Calculated properties

1. Mn6CN2 (P-31m, No. 162): MACE-MPA-0 (machine-learned potential) Voigt–Reuss–Hill shear modulus 87.74 GPa, VRH Young's modulus 201.8 GPa, c11 202.7 GPa, c12 38.43 GPa, c13 42.99 GPa, c33 210.3 GPa